First-principles data

| formula | symmetry | method | result |
|---|---|---|---|
| hexagonal GaZnSm | P63/mmc | DFT (r2SCAN) | zinc electric field gradient (Vzz) 7.82 ×10²¹ V/m²; Zn-site field-gradient asymmetry parameter 0.00; unsigned quadrupole coupling constant (QCC) of Zn 23.1 MHz; Zn NQR frequency ν_NQR (highest line) 6.92 MHz; gallium electric field gradient (Vzz) 3.61 ×10²¹ V/m²; Ga-site field-gradient asymmetry parameter 0.00 |
| CsNa2SbBr6 | R3 | r2SCAN+rVV10 | cesium electric field gradient (Vzz) 5.33 ×10²¹ V/m²; Cs-site field-gradient asymmetry parameter 0.00; unsigned quadrupole coupling constant (QCC) of Cs 0.442 MHz; Cs NQR frequency ν_NQR (highest line) 0.095 MHz; antimony electric field gradient (Vzz) -2.71 ×10²¹ V/m²; Sb-site field-gradient asymmetry parameter 0.00 |
| Ra2Ni(OH)6 | P21/c | r2SCAN+U | radium electric field gradient (Vzz) -11.0 ×10²¹ V/m²; Ra-site field-gradient asymmetry parameter 0.69; nickel electric field gradient (Vzz) -1.99 ×10²¹ V/m²; Ni-site field-gradient asymmetry parameter 0.76; unsigned quadrupole coupling constant (QCC) of Ni 7.78 MHz; Ni NQR frequency ν_NQR (highest line) 4.25 MHz |
| monoclinic Ca2YbB2O6 | C2/m | DFT (r2SCAN) | calcium electric field gradient (Vzz) -0.58 ×10²¹ V/m²; Ca-site field-gradient asymmetry parameter 0.97; unsigned quadrupole coupling constant (QCC) of Ca 0.567 MHz; Ca NQR frequency ν_NQR (highest line) 0.109 MHz; boron electric field gradient (Vzz) 2.61 ×10²¹ V/m²; B-site field-gradient asymmetry parameter 0.14 |
| monoclinic ZrSc5Sb6 | C2/m | r2SCAN+rVV10 | zirconium electric field gradient (Vzz) 0.21 ×10²¹ V/m²; Zr-site field-gradient asymmetry parameter 0.53; unsigned quadrupole coupling constant (QCC) of Zr 0.895 MHz; Zr NQR frequency ν_NQR (highest line) 0.256 MHz |
| monoclinic Ta2Lu2O7Cl2 | C2/m | DFT (r2SCAN) | lutetium electric field gradient (Vzz) -3.31 ×10²¹ V/m²; Lu-site field-gradient asymmetry parameter 0.96; unsigned quadrupole coupling constant (QCC) of Lu 280 MHz; Lu NQR frequency ν_NQR (highest line) 54.0 MHz; tantalum electric field gradient (Vzz) 11.3 ×10²¹ V/m²; Ta-site field-gradient asymmetry parameter 0.02 |
| orthorhombic FeOTe | Cmmm | DFT (r2SCAN) | tellurium electric field gradient (Vzz) -50.1 ×10²¹ V/m²; Te-site field-gradient asymmetry parameter 0.43 |
| triclinic Mo5Fe3Co2Sr10O30 | P-1 | r2SCAN+U | cobalt electric field gradient (Vzz) 10.2 ×10²¹ V/m²; Co-site field-gradient asymmetry parameter 0.22; unsigned quadrupole coupling constant (QCC) of Co 104 MHz; Co NQR frequency ν_NQR (highest line) 22.1 MHz |
| orthorhombic Bi2CdK4 | C2221 | r2SCAN+rVV10 | cadmium electric field gradient (Vzz) -26.9 ×10²¹ V/m²; Cd-site field-gradient asymmetry parameter 0.01; bismuth electric field gradient (Vzz) 37.6 ×10²¹ V/m²; Bi-site field-gradient asymmetry parameter 0.17; unsigned quadrupole coupling constant (QCC) of Bi 384 MHz; Bi NQR frequency ν_NQR (highest line) 63.9 MHz |
| triclinic CoNpGe | P-1 | DFT (r2SCAN) | cobalt electric field gradient (Vzz) -0.90 ×10²¹ V/m²; Co-site field-gradient asymmetry parameter 0.33; unsigned quadrupole coupling constant (QCC) of Co 9.11 MHz; Co NQR frequency ν_NQR (highest line) 1.93 MHz; germanium electric field gradient (Vzz) 1.80 ×10²¹ V/m²; Ge-site field-gradient asymmetry parameter 0.09 |
| hexagonal Al3PtCa3Si2 | P-62m | DFT (r2SCAN) | calcium electric field gradient (Vzz) -0.51 ×10²¹ V/m²; Ca-site field-gradient asymmetry parameter 0.95; unsigned quadrupole coupling constant (QCC) of Ca 0.504 MHz; Ca NQR frequency ν_NQR (highest line) 0.098 MHz; aluminum electric field gradient (Vzz) -1.82 ×10²¹ V/m²; Al-site field-gradient asymmetry parameter 0.50 |
| ZrMnAs | I4/mmm | DFT (r2SCAN) | zirconium electric field gradient (Vzz) -5.06 ×10²¹ V/m²; Zr-site field-gradient asymmetry parameter 0.00; unsigned quadrupole coupling constant (QCC) of Zr 21.5 MHz; Zr NQR frequency ν_NQR (highest line) 6.46 MHz; manganese electric field gradient (Vzz) -3.28 ×10²¹ V/m²; Mn-site field-gradient asymmetry parameter 0.42 |
| orthorhombic NiZrSb | Pnma | DFT (r2SCAN) | zirconium electric field gradient (Vzz) -3.51 ×10²¹ V/m²; Zr-site field-gradient asymmetry parameter 0.67; unsigned quadrupole coupling constant (QCC) of Zr 15.0 MHz; Zr NQR frequency ν_NQR (highest line) 4.18 MHz; nickel electric field gradient (Vzz) -1.69 ×10²¹ V/m²; Ni-site field-gradient asymmetry parameter 0.60 |
| orthorhombic Eu3LaSi4 | Pmm2 | DFT (r2SCAN) | lanthanum electric field gradient (Vzz) -1.68 ×10²¹ V/m²; La-site field-gradient asymmetry parameter 0.31; unsigned quadrupole coupling constant (QCC) of La 8.35 MHz; La NQR frequency ν_NQR (highest line) 1.77 MHz |
| tetragonal PuLiOSe | P4/nmm | DFT (r2SCAN) | lithium electric field gradient (Vzz) -0.041 ×10²¹ V/m²; Li-site field-gradient asymmetry parameter 0.22; unsigned quadrupole coupling constant (QCC) of Li 0.040 MHz; Li NQR frequency ν_NQR (highest line) 0.020 MHz; oxygen electric field gradient (Vzz) -0.88 ×10²¹ V/m²; O-site field-gradient asymmetry parameter 0.76 |
| tetragonal TaSiAs | P4/nmm | DFT (r2SCAN) | arsenic electric field gradient (Vzz) 1.92 ×10²¹ V/m²; As-site field-gradient asymmetry parameter 0.00; unsigned quadrupole coupling constant (QCC) of As 14.4 MHz; As NQR frequency ν_NQR (highest line) 7.21 MHz |
| orthorhombic WSrBa2N4 | Pmn21 | DFT (r2SCAN) | barium electric field gradient (Vzz) -10.4 ×10²¹ V/m²; Ba-site field-gradient asymmetry parameter 0.47; unsigned quadrupole coupling constant (QCC) of Ba 59.4 MHz; Ba NQR frequency ν_NQR (highest line) 30.7 MHz; strontium electric field gradient (Vzz) 3.80 ×10²¹ V/m²; Sr-site field-gradient asymmetry parameter 0.38 |
| cubic Fe2Nb | Fd-3m | DFT (r2SCAN) | niobium electric field gradient (Vzz) 0.00 ×10²¹ V/m²; iron electric field gradient (Vzz) -4.10 ×10²¹ V/m²; Fe-site field-gradient asymmetry parameter 0.00 |
| tetragonal CoLa2RaS5 | I4/mcm | DFT (r2SCAN) | radium electric field gradient (Vzz) -8.79 ×10²¹ V/m²; Ra-site field-gradient asymmetry parameter 0.00; lanthanum electric field gradient (Vzz) -4.27 ×10²¹ V/m²; La-site field-gradient asymmetry parameter 0.62; unsigned quadrupole coupling constant (QCC) of La 21.3 MHz; La NQR frequency ν_NQR (highest line) 4.37 MHz |
| tetragonal MnRa2Ge2O7 | P-421m | r2SCAN+U | germanium electric field gradient (Vzz) 8.73 ×10²¹ V/m²; Ge-site field-gradient asymmetry parameter 0.72; unsigned quadrupole coupling constant (QCC) of Ge 41.4 MHz; Ge NQR frequency ν_NQR (highest line) 6.60 MHz |
| tetragonal RhV2Zr2 | I4/mmm | DFT (r2SCAN) | zirconium electric field gradient (Vzz) 2.15 ×10²¹ V/m²; Zr-site field-gradient asymmetry parameter 0.02; unsigned quadrupole coupling constant (QCC) of Zr 9.16 MHz; Zr NQR frequency ν_NQR (highest line) 2.75 MHz; vanadium electric field gradient (Vzz) 2.25 ×10²¹ V/m²; V-site field-gradient asymmetry parameter 0.35 |
| Sr2CaPt4Ge3 | P-4m2 | DFT (r2SCAN) | strontium electric field gradient (Vzz) 3.01 ×10²¹ V/m²; Sr-site field-gradient asymmetry parameter 0.69; unsigned quadrupole coupling constant (QCC) of Sr 22.2 MHz; Sr NQR frequency ν_NQR (highest line) 3.56 MHz; calcium electric field gradient (Vzz) 2.72 ×10²¹ V/m²; Ca-site field-gradient asymmetry parameter 0.00 |
| rhombohedral GaCu2OsSc4 | R-3m | DFT (r2SCAN) | copper electric field gradient (Vzz) -0.87 ×10²¹ V/m²; Cu-site field-gradient asymmetry parameter 0.00; unsigned quadrupole coupling constant (QCC) of Cu 4.61 MHz; Cu NQR frequency ν_NQR (highest line) 2.30 MHz; gallium electric field gradient (Vzz) -1.19 ×10²¹ V/m²; Ga-site field-gradient asymmetry parameter 0.00 |
| CoCmO3 | R-3c | r2SCAN+U | cobalt electric field gradient (Vzz) -2.49 ×10²¹ V/m²; Co-site field-gradient asymmetry parameter 0.00; unsigned quadrupole coupling constant (QCC) of Co 25.3 MHz; Co NQR frequency ν_NQR (highest line) 5.42 MHz; oxygen electric field gradient (Vzz) 9.16 ×10²¹ V/m²; O-site field-gradient asymmetry parameter 0.02 |
| tetragonal AuPdZr | I4mm | DFT (r2SCAN) | zirconium electric field gradient (Vzz) -0.53 ×10²¹ V/m²; Zr-site field-gradient asymmetry parameter 0.00; unsigned quadrupole coupling constant (QCC) of Zr 2.26 MHz; Zr NQR frequency ν_NQR (highest line) 0.678 MHz; palladium electric field gradient (Vzz) -5.09 ×10²¹ V/m²; Pd-site field-gradient asymmetry parameter 0.00 |
| orthorhombic Cu4SrSi2 | Cmmm | DFT (r2SCAN) | strontium electric field gradient (Vzz) 0.49 ×10²¹ V/m²; Sr-site field-gradient asymmetry parameter 0.10; unsigned quadrupole coupling constant (QCC) of Sr 3.59 MHz; Sr NQR frequency ν_NQR (highest line) 0.598 MHz; silicon electric field gradient (Vzz) 3.30 ×10²¹ V/m²; Si-site field-gradient asymmetry parameter 0.01 |
| rhombohedral Pd4GeSe8 | R-3m | DFT (r2SCAN) | germanium electric field gradient (Vzz) -3.52 ×10²¹ V/m²; Ge-site field-gradient asymmetry parameter 0.00; unsigned quadrupole coupling constant (QCC) of Ge 16.7 MHz; Ge NQR frequency ν_NQR (highest line) 2.78 MHz |
| tetragonal BiPt9Mn2 | P4/mmm | DFT (r2SCAN) | manganese electric field gradient (Vzz) -0.22 ×10²¹ V/m²; Mn-site field-gradient asymmetry parameter 0.00; unsigned quadrupole coupling constant (QCC) of Mn 1.78 MHz; Mn NQR frequency ν_NQR (highest line) 0.535 MHz; bismuth electric field gradient (Vzz) 18.4 ×10²¹ V/m²; Bi-site field-gradient asymmetry parameter 0.00 |
| tetragonal Sn2YGe | P4/mmm | DFT (r2SCAN) | yttrium electric field gradient (Vzz) 1.62 ×10²¹ V/m²; Y-site field-gradient asymmetry parameter 0.00; tin electric field gradient (Vzz) 14.3 ×10²¹ V/m²; Sn-site field-gradient asymmetry parameter 0.04; germanium electric field gradient (Vzz) 13.6 ×10²¹ V/m²; Ge-site field-gradient asymmetry parameter 0.00 |
| tetragonal Sc2Cu2Sr3O5S2 | I4/mmm | DFT (r2SCAN) | copper electric field gradient (Vzz) 1.15 ×10²¹ V/m²; Cu-site field-gradient asymmetry parameter 0.00; unsigned quadrupole coupling constant (QCC) of Cu 6.11 MHz; Cu NQR frequency ν_NQR (highest line) 3.05 MHz; scandium electric field gradient (Vzz) 6.97 ×10²¹ V/m²; Sc-site field-gradient asymmetry parameter 0.00 |
| monoclinic HgPbCaO4 | P2/m | DFT (r2SCAN) | calcium electric field gradient (Vzz) -2.48 ×10²¹ V/m²; Ca-site field-gradient asymmetry parameter 0.18; unsigned quadrupole coupling constant (QCC) of Ca 2.45 MHz; Ca NQR frequency ν_NQR (highest line) 0.522 MHz |
| Rb3AcSb2O6 | P-3m1 | DFT (r2SCAN) | oxygen electric field gradient (Vzz) 7.09 ×10²¹ V/m²; O-site field-gradient asymmetry parameter 0.16; unsigned quadrupole coupling constant (QCC) of O 4.39 MHz; O NQR frequency ν_NQR (highest line) 1.31 MHz |